Simulation summary

r2SCAN meta-GGA gives rhombohedral HfNa12O6 in R-3 a smallest principal plasma frequency ħω_p of 1.45 eV, a plasma frequency anisotropy ωp,mid/ωp,max along the principal axes of 1, a flat-surface absorptance averaged over the solar spectrum of 72 %, a daylight transmittance at a film thickness of 10 nm of 73 %, a −ε1/ε2 at 633 nm of 0.00 and an optical reflectivity at a wavelength of 633 nm of 13 %.
r2SCAN meta-GGA gives cubic Ba2LuO6Ta in Fm-3m a shear modulus G of 97 GPa and an elastic modulus (E) of 241 GPa.
optB88-vdW gives the (10-10) facet of trigonal NTaW in P31m (slab thickness = 13.5 Å) an average DOS within approximately ±0.2 eV of the Fermi level of 0.573 states/eV per atom.
r2SCAN with HSE06 band edges predicts that Ti vacancy in Ba3Ti2O7 in Fmm2 (remark: further charges may be stable) has a FWHM at 300 K of the luminescence from electron capture by a centre of charge -3 of 0.49 eV.
MACE-MPA-0 (machine-learned potential) gives Mo2RhNi in P4/mmm a cell volume per atom of 14.0 Å³/atom.
r2SCAN meta-GGA gives trigonal Be2H8LaNa in P-3 a VB1–VB2 splitting of 0.00 eV.
r2SCAN meta-GGA gives rhombohedral Mo3Re2Tc3 in R32 a logarithmic average phonon frequency ω_log of 14.6 meV, a λL (clean limit, r2SCAN) of 71 nm, an intrinsic coherence length ξ0 from r²SCAN of 12 nm, a Fermi-surface variation of the superconducting energy gap Δ calculated with r2SCAN of 23 % and a λ⟨ω²⟩ (r2SCAN) of 351 meV².
r2SCAN meta-GGA gives tetragonal Pd9Ti2Zr in P4/mmm a titanium electric field gradient (Vzz) of 0.03 ×10²¹ V/m².
DFT-LDA gives orthorhombic ordered Mg0.5Cd0.25Zn0.25Te0.25Se0.75 in Pmm2 (remark: doubtful) an orientationally averaged effective hole mass (harmonic average) of 0.330 m₀.
PBEsol+DMFT at 600 K with a fixed double counting, paramagnetic gives orthorhombic ordered Zr0.5Ti0.5CrSn0.5Ge0.5 in Pmc21 (double counting: fixed, bands: pbesol, kelvin: 600) a calculated paramagnetic-phase band gap from dynamical mean-field theory of 0.0 eV, a long-lived local magnetic moment (DMFT) of 3.19 Bohr magnetons and an instantaneous local moment (DFT+DMFT) of 3.54 Bohr magnetons.
r2SCAN meta-GGA predicts that tetragonal Ge2Ni7Si in I4/mmm has an imaginary part of the interband dielectric function at 0.5 eV of 73, an imaginary part of the interband dielectric function at 0.75 eV of 55, an imaginary part of the interband dielectric function at 1 eV of 43, an imaginary part of the interband dielectric function at 1.25 eV of 40, an imaginary part of the interband dielectric function at 1.5 eV of 32 and an imaginary part of the interband dielectric function at 2 eV of 17.
r2SCAN with HSE06 band edges gives Cl at the O position in monoclinic Ba2O5Y2 in C2/m (at (0, 0, 0) on Wyckoff site 2a, growth optimized to form this defect) (remark: further charges may be stable) an E_f(q = 0, EF = E_VBM) of 3.02 eV.
HSE06 hybrid DFT gives trigonal CaCl6NaRh in P-31c a calculated direct band gap of 3.51 eV and a calculated E_gap with SO coupling of 3.49 eV.
WC gives kesterite Cu2S4SnZn (uniaxial strain ∥ [001]: +2%) a calculated electronic band gap of 0.19 eV.
r2SCAN meta-GGA gives the (101) facet of B11 AgTi in P4/nmm (terminated by Ti over Ag) a direction-averaged surface stress (tensile positive) of 1.9 N/m.
r2SCAN meta-GGA gives rhombohedral In2La2Zn15 in R-3m a La-5d N(EF) per eV per La atom of 0.53, a La-4f N(EF) per eV per La atom of 0.11, a Zn-3d N(EF) per eV per Zn atom of 0.005, an In-5s N(EF) per eV per In atom of 0.026 and an In-5p N(EF) per eV per In atom of 0.18.